Calculated properties

CoZnS2 (space group R3m, rhombohedral) (temperature: 300) was studied in Boltzmann equation in r²SCAN+rVV10, where its mean width of the phonons, as a share of their frequency, at 300 K by the Boltzmann equation in r2SCAN equals 1.19 % and its share of the lattice thermal conductivity that is tunnelling between modes at 300 K by the Boltzmann equation in r2SCAN equals 0.41 %.